First-principles data

ab initio molecular dynamics (r²SCAN, at a learned potential's melting point) gives CaAuBi (space group F-43m) a melting enthalpy ΔH_m from first-principles molecular dynamics of 71.7 kJ/mol, a volume change on melting of 4.6 %, a volume per atom of the crystalline phase at the predicted melting temperature (DFT-MD) of 29.15 Å^3/atom, a DFT-MD liquid density ρ_L at the computed T_m of 8.10 g/cc and an electronic density of states at the Fermi energy, N(E_F), in the molten state at the predicted melting temperature (ab initio MD) of 0.38 per eV and atom.
ab initio molecular dynamics (r²SCAN, at a learned potential's melting point) gives Y4RuGa12 (space group Im-3m) a melting enthalpy ΔH_m from first-principles molecular dynamics of 343 kJ/mol, a volume change on melting of 8.3 %, a volume per atom of the crystalline phase at the predicted melting temperature (DFT-MD) of 19.85 Å^3/atom, a DFT-MD liquid density ρ_L at the computed T_m of 5.88 g/cc, a liquid-phase diffusion constant ⟨D⟩ averaged over all atoms at the computed melting point, from DFT-MD of 1.1 10⁻⁵ cm²/s and an electronic density of states at the Fermi energy, N(E_F), in the molten state at the predicted melting temperature (ab initio MD) of 0.48 per eV and atom.
ab initio molecular dynamics (r²SCAN, at a learned potential's melting point) gives La4Ru (space group I41/amd) (temperature: melting, phases: both) a melting enthalpy ΔH_m from first-principles molecular dynamics of 55.5 kJ/mol, a (V_liq − V_sol)/V_sol at the melting point from ab initio MD of -2.5 %, a DFT-MD liquid density ρ_L at the computed T_m of 6.37 g/cc, a liquid-phase diffusion constant ⟨D⟩ averaged over all atoms at the computed melting point, from DFT-MD of 0.8 10⁻⁵ cm²/s, an electronic density of states at the Fermi energy, N(E_F), in the molten state at the predicted melting temperature (ab initio MD) of 1.2 per eV and atom and a volume per atom of the crystalline phase at the predicted melting temperature (DFT-MD) of 35.10 Å^3/atom.
ab initio molecular dynamics (r²SCAN, at a learned potential's melting point) gives RuPrGe (space group P4/nmm, tetragonal) a melting enthalpy ΔH_m from first-principles molecular dynamics of 102.6 kJ/mol, a volume change on melting of 4.1 %, a volume per atom of the crystalline phase at the predicted melting temperature (DFT-MD) of 22.82 Å^3/atom, a DFT-MD liquid density ρ_L at the computed T_m of 7.33 g/cc, a liquid-phase diffusion constant ⟨D⟩ averaged over all atoms at the computed melting point, from DFT-MD of 1.6 10⁻⁵ cm²/s and an electronic density of states at the Fermi energy, N(E_F), in the molten state at the predicted melting temperature (ab initio MD) of 0.80 per eV and atom.
ab initio molecular dynamics (r²SCAN, at a learned potential's melting point) gives Y2Ge3 (space group Immm) a melting enthalpy ΔH_m from first-principles molecular dynamics of 105.0 kJ/mol, a volume change on melting of 6.4 %, a volume per atom of the crystalline phase at the predicted melting temperature (DFT-MD) of 24.04 Å^3/atom, a DFT-MD liquid density ρ_L at the computed T_m of 5.14 g/cc, a liquid-phase diffusion constant ⟨D⟩ averaged over all atoms at the computed melting point, from DFT-MD of 1.9 10⁻⁵ cm²/s and an electronic density of states at the Fermi energy, N(E_F), in the molten state at the predicted melting temperature (ab initio MD) of 0.51 per eV and atom.
ab initio molecular dynamics (r²SCAN, at a learned potential's melting point) gives B1 zirconium nitride (ZrN) (temperature: melting, phases: both) a melting enthalpy ΔH_m from first-principles molecular dynamics of 133.4 kJ/mol, a (V_liq − V_sol)/V_sol at the melting point from ab initio MD of 26.8 %, a DFT-MD liquid density ρ_L at the computed T_m of 5.04 g/cc, an electronic density of states at the Fermi energy, N(E_F), in the molten state at the predicted melting temperature (ab initio MD) of 0.47 per eV and atom and a volume per atom of the crystalline phase at the predicted melting temperature (DFT-MD) of 13.66 Å^3/atom.
ab initio molecular dynamics (r²SCAN, at a learned potential's melting point) predicts that Ba2Ni5Ge4 (space group C2/m) has a melting enthalpy ΔH_m from first-principles molecular dynamics of 231 kJ/mol, a volume change on melting of 5.9 %, a volume per atom of the crystalline phase at the predicted melting temperature (DFT-MD) of 20.35 Å^3/atom, a DFT-MD liquid density ρ_L at the computed T_m of 6.01 g/cc, a liquid-phase diffusion constant ⟨D⟩ averaged over all atoms at the computed melting point, from DFT-MD of 0.9 10⁻⁵ cm²/s and an electronic density of states at the Fermi energy, N(E_F), in the molten state at the predicted melting temperature (ab initio MD) of 0.64 per eV and atom.
ab initio molecular dynamics (r²SCAN, at a learned potential's melting point) gives Sn2Ba (space group P-3m1, trigonal) (temperature: melting, phases: both) a melting enthalpy ΔH_m from first-principles molecular dynamics of 59.7 kJ/mol, a volume change on melting of 5.6 %, a DFT-MD liquid density ρ_L at the computed T_m of 5.14 g/cc, a liquid-phase diffusion constant ⟨D⟩ averaged over all atoms at the computed melting point, from DFT-MD of 1.6 10⁻⁵ cm²/s, an electronic density of states at the Fermi energy, N(E_F), in the molten state at the predicted melting temperature (ab initio MD) of 0.51 per eV and atom and a volume per atom of the crystalline phase at the predicted melting temperature (DFT-MD) of 38.19 Å^3/atom.
ab initio molecular dynamics (r²SCAN, at a learned potential's melting point) predicts that NiSc3Si3 (space group C2/m, monoclinic) has a melting enthalpy ΔH_m from first-principles molecular dynamics of 245.7 kJ/mol, a volume change on melting of 8.1 %, a volume per atom of the crystalline phase at the predicted melting temperature (DFT-MD) of 17.88 Å^3/atom, a DFT-MD liquid density ρ_L at the computed T_m of 3.41 g/cc, a liquid-phase diffusion constant ⟨D⟩ averaged over all atoms at the computed melting point, from DFT-MD of 2.5 10⁻⁵ cm²/s and an electronic density of states at the Fermi energy, N(E_F), in the molten state at the predicted melting temperature (ab initio MD) of 0.65 per eV and atom.
ab initio molecular dynamics (r²SCAN, at a learned potential's melting point) gives SnAgDy (space group P63mc, hexagonal) a melting enthalpy ΔH_m from first-principles molecular dynamics of 79.5 kJ/mol, a volume change on melting of 5.9 %, a volume per atom of the crystalline phase at the predicted melting temperature (DFT-MD) of 25.35 Å^3/atom, a DFT-MD liquid density ρ_L at the computed T_m of 8.02 g/cc, a liquid-phase diffusion constant ⟨D⟩ averaged over all atoms at the computed melting point, from DFT-MD of 1.4 10⁻⁵ cm²/s and an electronic density of states at the Fermi energy, N(E_F), in the molten state at the predicted melting temperature (ab initio MD) of 0.54 per eV and atom.
ab initio molecular dynamics (r²SCAN, at a learned potential's melting point) gives Au2LaSi2 (space group I4/mmm, tetragonal) a melting enthalpy ΔH_m from first-principles molecular dynamics of 132.0 kJ/mol, a volume change on melting of 10.0 %, a volume per atom of the crystalline phase at the predicted melting temperature (DFT-MD) of 21.12 Å^3/atom, a DFT-MD liquid density ρ_L at the computed T_m of 8.42 g/cc and an electronic density of states at the Fermi energy, N(E_F), in the molten state at the predicted melting temperature (ab initio MD) of 0.43 per eV and atom.
ab initio molecular dynamics (r²SCAN, at a learned potential's melting point) predicts that NbYGe (space group P4/nmm, tetragonal) has a melting enthalpy ΔH_m from first-principles molecular dynamics of 129.9 kJ/mol, a volume change on melting of 7.5 %, a volume per atom of the crystalline phase at the predicted melting temperature (DFT-MD) of 22.76 Å^3/atom, a DFT-MD liquid density ρ_L at the computed T_m of 5.76 g/cc, a liquid-phase diffusion constant ⟨D⟩ averaged over all atoms at the computed melting point, from DFT-MD of 2.0 10⁻⁵ cm²/s and an electronic density of states at the Fermi energy, N(E_F), in the molten state at the predicted melting temperature (ab initio MD) of 0.82 per eV and atom.
ab initio molecular dynamics (r²SCAN, at a learned potential's melting point) predicts that Ca5Ge3 (space group I4/mcm, tetragonal) has a melting enthalpy ΔH_m from first-principles molecular dynamics of 164.0 kJ/mol, a volume change on melting of 9.9 %, a volume per atom of the crystalline phase at the predicted melting temperature (DFT-MD) of 29.67 Å^3/atom, a DFT-MD liquid density ρ_L at the computed T_m of 2.66 g/cc, a liquid-phase diffusion constant ⟨D⟩ averaged over all atoms at the computed melting point, from DFT-MD of 2.4 10⁻⁵ cm²/s and an electronic density of states at the Fermi energy, N(E_F), in the molten state at the predicted melting temperature (ab initio MD) of 0.44 per eV and atom.
ab initio molecular dynamics (r²SCAN, at a learned potential's melting point) predicts that CuCaP (space group P63/mmc, hexagonal) (temperature: melting, phases: both) has a melting enthalpy ΔH_m from first-principles molecular dynamics of 96.3 kJ/mol, a (V_liq − V_sol)/V_sol at the melting point from ab initio MD of 15.6 %, a DFT-MD liquid density ρ_L at the computed T_m of 3.17 g/cc, a liquid-phase diffusion constant ⟨D⟩ averaged over all atoms at the computed melting point, from DFT-MD of 3.5 10⁻⁵ cm²/s, an electronic density of states at the Fermi energy, N(E_F), in the molten state at the predicted melting temperature (ab initio MD) of 0.21 per eV and atom and a volume per atom of the crystalline phase at the predicted melting temperature (DFT-MD) of 20.30 Å^3/atom.
ab initio molecular dynamics (r²SCAN, at a learned potential's melting point) gives SrAg2Ge2 (space group I4/mmm) a melting enthalpy ΔH_m from first-principles molecular dynamics of 114.5 kJ/mol, a volume change on melting of 10.2 %, a volume per atom of the crystalline phase at the predicted melting temperature (DFT-MD) of 23.08 Å^3/atom, a DFT-MD liquid density ρ_L at the computed T_m of 5.86 g/cc, a liquid-phase diffusion constant ⟨D⟩ averaged over all atoms at the computed melting point, from DFT-MD of 1.9 10⁻⁵ cm²/s and an electronic density of states at the Fermi energy, N(E_F), in the molten state at the predicted melting temperature (ab initio MD) of 0.38 per eV and atom.
ab initio molecular dynamics (r²SCAN+rVV10, at a learned potential's melting point) predicts that PdSrSb (space group P-6m2, hexagonal) has a melting enthalpy ΔH_m from first-principles molecular dynamics of 59.7 kJ/mol, a volume change on melting of 3.9 %, a volume per atom of the crystalline phase at the predicted melting temperature (DFT-MD) of 28.36 Å^3/atom, a DFT-MD liquid density ρ_L at the computed T_m of 5.93 g/cc, a liquid-phase diffusion constant ⟨D⟩ averaged over all atoms at the computed melting point, from DFT-MD of 0.7 10⁻⁵ cm²/s and an electronic density of states at the Fermi energy, N(E_F), in the molten state at the predicted melting temperature (ab initio MD) of 0.42 per eV and atom.